Calculated properties

HSE06 with spin–orbit coupling predicts that As₂Se₃ (space group P-3m1, No. 164) has an intrinsic carrier concentration ni at T = 600 K of 1.7e+16 per cm³ and an intrinsic carrier concentration ni at T = 900 K of 6.3e+17 per cm³. r²SCAN with spin–orbit coupling predicts that trigonal Se (space group P3₁21, No. 152) (remark: The undoped crystal's own electrons and holes change the coefficient by 10 μV/K or more up to 10¹⁸ per cm³ at 900 K, and the second set's often at heavier doping and lower temperature too. Those values hang on the gap, and on giving electrons and holes the same relaxation time. r2SCAN usually makes a gap too narrow. HSE06 gives these bands a gap of 1.54 eV) has an intrinsic carrier concentration ni at T = 600 K of 3.3e+15 per cm³ and an intrinsic carrier concentration ni at T = 900 K of 2e+17 per cm³. HSE06 with spin–orbit coupling gives Hf₂ZrN₄ (space group Cmcm, No. 63) an intrinsic carrier concentration ni at T = 600 K of 7e+16 per cm³ and an intrinsic carrier concentration ni at T = 900 K of 1.3e+18 per cm³. HSE06 with spin–orbit coupling gives Sr2SnBiP (space group P21/m) an intrinsic carrier concentration ni at T = 300 K of 2.4e+15 per cm³, an intrinsic carrier concentration ni at T = 600 K of 4.1e+17 per cm³ and an intrinsic carrier concentration ni at T = 900 K of 3.3e+18 per cm³.